Formula; Symmetry; System; Functional; Remark; Result; experiment
Fe5CoNi4 (110) surface; P4/mmm, No. 123; 7.0 Å thick; PBEsol; -; theoretical Eg 0.00 eV; -
NbWMo4; C2/m, No. 12; -; r²SCAN; -; ΔEf -0.07 eV/atom; -
Cu2ZnI4; I-42m, No. 121; -; r²SCAN; -; "lowest zone-centre optic mode frequency (negative when imaginary) 50.88 cm^-1; direction-averaged optical dielectric constant 5.009; directionally averaged long-wavelength refractive index 2.238; double refraction (ne − no) 0.016"; -
Ca3MgI8; R-3m, No. 166; -; r²SCAN+rVV10; -; "minimum magnesium–iodine bond distance d_min 2.97 Å; minimum calcium–iodine bond distance d_min 3.10 Å"; -
K2SrNpSe4; P2/m, No. 10; -; r²SCAN+rVV10; -; "electron effective mass me* along the b direction 3.1 m₀; effective mass of electrons at an angle of 9° to the crystallographic a axis 45 m₀"; -
Cs2RbInF4; P2/m; -; r²SCAN; doubtful; hole effective mass mh* harmonically averaged over directions 1.697 m₀; -
RbVBr3; P6_3/mmc, No. 194; -; HSE06; -; theoretical smallest valence-to-conduction band separation at the same k-point 4.11 eV; -
V2Mo3H (215) surface; I-4m2, No. 119; -; r²SCAN; -; E_surf 2.95 J m-2; -
ScNpZrO6; P4_2nm, No. 102; -; r²SCAN; -; "energy above the convex hull 55 meV/atom; cohesive energy 7.02 eV/atom; ρ 6.52 g cm⁻³; spin-orbit-corrected formation energy per atom -3.569 eV/atom"; -
8H-zinc(II) sulfide; -; Li_Zn defect, Wyck. 2b, frac. coords. 1/3 2/3 0.12; DD-RSH-CAM; further charges may be stable; "transition level ε(+/0) measured from the VBM 0.46 eV; donor ionization energy (+/0) 3.64 eV; acceptor ionization energy (0/-) 0.61 eV; transition level ε(0/-) measured down from the CBM 3.49 eV"; ZnS (phase not stated): defect level above the valence band = 150 meV (for Li, acceptor)
Au4Ga3Sn; Pmm2; -; r²SCAN; -; density of states at the Fermi energy 0.28 per eV per atom; -
Hf2NbHgB4; R-3m, No. 166; spin-orbit: if heavy; the Boltzmann equation for a metal (on r²SCAN's electron-phonon coupling, with PBEsol's spin-orbit correction); -; "phonon-limited electrical resistivity at 300 K 14.78 μΩ cm; lowest principal value of ρe-ph at 300 K from r2SCAN with any correction for spin-orbit interaction 11.00 μΩ cm; resistivity anisotropy ρ_max/ρ_min (r2SCAN, with any spin-orbit correction) 4.29; r2SCAN electron mean free path at 300 K, including any spin-orbit correction 11.5 nm; τ_Drude (300 K, r2SCAN, SOC-corrected where applicable) 17.2 fs; line resistivity at 8 nm linewidth and 300 K (square cross-section, r2SCAN with any spin-orbit coupling correction) 21.2 μΩ cm"; -